Calculations on Mn2MoNPt in P4/mmm, tetragonal with r²SCAN yield a principal component of the electric field gradient at the molybdenum site of -13.8 ×10²¹ V/m², a ηQ(Mo) of 0.00, a Mo quadrupolar coupling magnitude of 7.36 MHz, a Mo NQR frequency ν_NQR (highest line) of 2.21 MHz, a principal component of the electric field gradient at the manganese site of -5.21 ×10²¹ V/m² and a ηQ(Mn) of 0.90.